At the PBEsol+DMFT level, LaFeSi3 (I4mm) shows an electronic heat capacity coefficient γ of 5.915 mJ/(mol K²).
According to PBEsol+DMFT, B6 Ta1 Ti2 (P6/mmm) has an electronic heat capacity coefficient γ of 5.040 mJ/(mol K²).
At the PBEsol+DMFT level, N6 Ta1 Ti1 Zr4 (Amm2) (+2% biaxial strain parallel to (100)) shows an electronic heat capacity coefficient γ of 9.59 mJ/(mol K²).
According to PBEsol+DMFT, the (110) surface of TiCo3Al2 (P4/mmm) (8.2 Å film) has an electronic heat capacity coefficient γ of 11.484 mJ/(mol K²).
According to PBEsol+DMFT, the (100) surface of Pd2Ni2Zn3 (R-3m) (10.0 Å film) has an electronic heat capacity coefficient γ of 13.720 mJ/(mol K²).
At the PBEsol+DMFT level, Pd6In2SnSb (Pmm2) shows an electronic heat capacity coefficient γ of 11.42 mJ/(mol K²).
At the PBEsol+DMFT level, NbS2 (niobium disulphide) (R-3m) (-3% uniaxial strain parallel to [11-20]) shows an electronic heat capacity coefficient γ of 4.767 mJ/(mol K²). Experimentally, unstrained NbS2 (2H, P63/mmc) has a Sommerfeld coefficient of 18 mJ/(mol K²) (approximate value).
According to PBEsol+DMFT, Al4 Mo1 Pt2 Ti1 (Pmmm) has an electronic heat capacity coefficient γ of 17.928 mJ/(mol K²).
According to PBEsol+DMFT, Ba1 Cu2 Ni3 (P6/mmm) has an electronic heat capacity coefficient γ of 20.190 mJ/(mol K²).
At the PBEsol+DMFT level, the (001) surface of CoNi5 (P2/m) (6.0 Å film) shows an electronic heat capacity coefficient γ of 195.24 mJ/(mol K²).
At the PBEsol+DMFT level, RuAl2 (Pnma) shows an electronic heat capacity coefficient γ of 3.783 mJ/(mol K²).
At the PBEsol+DMFT level, Ni4 Re1 Y1 (F-43m) (at the lattice parameters of YMnNi4) shows an electronic heat capacity coefficient γ of 44.796 mJ/(mol K²).